## SrIr$_{6}$SiAs$_{3}$ (space group #187)
r²SCAN results
V$_{zz}$ at the As nucleus: -3.45 ×10²¹ V/m²
As quadrupolar coupling magnitude: 26.0 MHz
highest nuclear quadrupole resonance frequency of arsenic: 13.2 MHz

## CaCuSn (space group #187)
r²SCAN results
V$_{zz}$ at the Ca nucleus: -0.35 ×10²¹ V/m²
asymmetry parameter η of the Ca EFG tensor: 0.00
Ca quadrupolar coupling magnitude: 0.340 MHz
highest nuclear quadrupole resonance frequency of calcium: 0.073 MHz
V$_{zz}$ at the Cu nucleus: 8.03 ×10²¹ V/m²
asymmetry parameter η of the Cu EFG tensor: 0.00

## MoZn (space group #11)
r²SCAN results
V$_{zz}$ at the Mo nucleus: -5.82 ×10²¹ V/m²
asymmetry parameter η of the Mo EFG tensor: 0.84
Mo quadrupolar coupling magnitude: 3.09 MHz
highest nuclear quadrupole resonance frequency of molybdenum: 0.840 MHz
V$_{zz}$ at the Zn nucleus: -3.85 ×10²¹ V/m²
asymmetry parameter η of the Zn EFG tensor: 0.98

## La$_{2}$Ag$_{2}$GeSi (space group #187)
r²SCAN results
V$_{zz}$ at the La nucleus: -0.84 ×10²¹ V/m²
asymmetry parameter η of the La EFG tensor: 0.00
La quadrupolar coupling magnitude: 4.18 MHz
highest nuclear quadrupole resonance frequency of lanthanum: 0.896 MHz
V$_{zz}$ at the Ge nucleus: -3.75 ×10²¹ V/m²
asymmetry parameter η of the Ge EFG tensor: 0.00

## Pb$_{6}$WO$_{6}$(BO$_{3}$)$_{2}$ (space group #63)
r2SCAN+rVV10 results
V$_{zz}$ at the W nucleus: 8.85 ×10²¹ V/m²
asymmetry parameter η of the W EFG tensor: 0.24
V$_{zz}$ at the B nucleus: 2.65 ×10²¹ V/m²
asymmetry parameter η of the B EFG tensor: 0.11
B quadrupolar coupling magnitude: 2.60 MHz
highest nuclear quadrupole resonance frequency of boron: 1.30 MHz

## AgAl3 (space group P-1)
r²SCAN results
V$_{zz}$ at the Ag nucleus: -1.23 ×10²¹ V/m²
asymmetry parameter η of the Ag EFG tensor: 0.68

## BiSn$_{3}$Se$_{6}$ (space group #11)
r2SCAN+rVV10 results
V$_{zz}$ at the Bi nucleus: 10.0 ×10²¹ V/m²
asymmetry parameter η of the Bi EFG tensor: 0.16
Bi quadrupolar coupling magnitude: 102 MHz
highest nuclear quadrupole resonance frequency of bismuth: 17.0 MHz

## Cs$_{2}$ZnI$_{2}$Br$_{2}$ (space group #40)
r2SCAN+rVV10 results
V$_{zz}$ at the Zn nucleus: -0.54 ×10²¹ V/m²
asymmetry parameter η of the Zn EFG tensor: 0.15
Zn quadrupolar coupling magnitude: 1.61 MHz
highest nuclear quadrupole resonance frequency of zinc: 0.480 MHz
V$_{zz}$ at the I nucleus: 32.2 ×10²¹ V/m²
asymmetry parameter η of the I EFG tensor: 0.07

## Y$_{3}$CuGeSe$_{7}$ (space group #173)
r²SCAN results
V$_{zz}$ at the Ge nucleus: -1.20 ×10²¹ V/m²
asymmetry parameter η of the Ge EFG tensor: 0.00
Ge quadrupolar coupling magnitude: 5.69 MHz
highest nuclear quadrupole resonance frequency of germanium: 0.948 MHz

## CaFe$_{2}$Ga (space group #51)
r²SCAN results
V$_{zz}$ at the Ca nucleus: -1.09 ×10²¹ V/m²
asymmetry parameter η of the Ca EFG tensor: 0.92
Ca quadrupolar coupling magnitude: 1.08 MHz
highest nuclear quadrupole resonance frequency of calcium: 0.210 MHz
V$_{zz}$ at the Ga nucleus: 5.11 ×10²¹ V/m²
asymmetry parameter η of the Ga EFG tensor: 0.22

## MoRhSi (space group #62)
r²SCAN results
V$_{zz}$ at the Si nucleus: 0.79 ×10²¹ V/m²
asymmetry parameter η of the Si EFG tensor: 0.44

## TlBaZnBr5 (space group C2/c)
r2SCAN+rVV10 results
V$_{zz}$ at the Zn nucleus: 0.78 ×10²¹ V/m²
asymmetry parameter η of the Zn EFG tensor: 0.88
Zn quadrupolar coupling magnitude: 2.30 MHz
highest nuclear quadrupole resonance frequency of zinc: 0.619 MHz